Calculated properties

Formula, Symmetry, System, Functional, Remark, Result
HfAl4C4, P-3m1, dilute Co solute, DFT-r2SCAN, it replaces Al, solution energy at the solubility limit 2.60 eV; change in volume on solute incorporation -1.4 Å³ per solute atom; impurity magnetic moment 1.9 μ_B
1L-MoSSe (S side down)/Pt(100), -, -, r²SCAN+rVV10, -, work of separation without relaxation 1.70 J/m2; interface distance d 2.22 angstrom; contact work function 5.82 eV; vacuum level shift on adding the 2D layer -1.40 eV
scheelite LuNbO4, I41/a, -, DFT-r2SCAN, doubtful: two programs disagree under PBEsol, ΔEf -3.5 eV atom⁻¹
Cr2RuSe4, P-1, -, DFT-r2SCAN, -, Vzz(Ru) 7.27 ×10²¹ V/m²; asymmetry parameter η of the Ru EFG tensor 0.37; magnitude of the Ru quadrupole coupling constant 80.9 MHz; Ru NQR frequency ν_NQR (highest line) 23.7 MHz